Calculated properties

According to DFT-PBEsol, antifluorite Na2O has a formation enthalpy of -1.22 eV atom⁻¹. Experimentally, Na2O (Fm-3m) has a formation enthalpy of -414.22 kJ/mol (298.15 K).

According to r²SCAN+rVV10, AuAsS2 (space group R-3) (face: (1 0 1)) has a weighted surface energy of the Wulff shape of 0.30 J/m², a Wulff area ratio A_{hkl}/A_total for the dominant form of 50 %, a flatness of the minimum-surface-energy crystal shape of 1.23, an elongation of the Wulff shape of 1, a sphericity (Wulff construction) of 0.93 and a 5 nm particle formation energy of 0.030 eV atom⁻¹.

According to DFT-HSE06, Mn3Se2S4 (space group P3m1, no. 156) has a formation enthalpy of -0.55 eV atom⁻¹.

According to r²SCAN+U, BiMnB2O6 (space group P-1, no. 2) has a largest spin magnetic moment in an atom-centered sphere of 3.41 Bohr magnetons.

At the DFT-r2SCAN level, RhTe2 (space group Pnma, no. 62) shows a transport spin polarization (negative if minority spins dominate) of 0.00 %, a minimum plasma energy ħω_p over all directions of 1.29 eV, a largest principal plasma frequency of 2.92 eV, a resistivity–MFP product of 39.2 10⁻¹⁶ Ω m², a ρλ along the best axis of 22.8 10⁻¹⁶ Ω m² and a resistivity–mean free path product along the least favorable axis of 83.2 10⁻¹⁶ Ω m².

According to HSE06 + SOC, the In0.3125Ga0.6875As0.1875Sb0.8125/In0.3125Al0.6875As0.3125Sb0.6875 heterojunction grown on GaSb(001) has a conduction-band edge of In0.3125Al0.6875As0.3125Sb0.6875 above that of In0.3125Ga0.6875As0.1875Sb0.8125 of 0.665 eV, a valence-band edge of In0.3125Ga0.6875As0.1875Sb0.8125 above that of In0.3125Al0.6875As0.3125Sb0.6875 of 0.381 eV, a calculated bandgap of In0.3125Ga0.6875As0.1875Sb0.8125 of 0.292 eV and a calculated bandgap of In0.3125Al0.6875As0.3125Sb0.6875 of 1.34 eV.

According to r²SCAN+rVV10, C10H4Br2O3 (space group P21/c, no. 14) has a mean atoms-in-molecules (AIM) charge on C of 0.30 e, a mean atoms-in-molecules (AIM) charge on H of 0.14 e, a mean atoms-in-molecules (AIM) charge on O of -1.19 e and a mean atoms-in-molecules (AIM) charge on Br of -0.01 e.

At the r²SCAN+rVV10 level, γ-In2Se3 (space group P61) shows a density of 5.35 g/cm³, an E_hull (compound itself excluded from the hull) of -21 meV atom⁻¹ and an atomisation energy per atom of 3.34 eV atom⁻¹. Measurements on In2Se3 (orthorhombic) find a density of 5.67 g/cm³. Measurements on In2Se3 (phase not stated) find a cohesive energy of 3.05 eV per atom (heats of formation).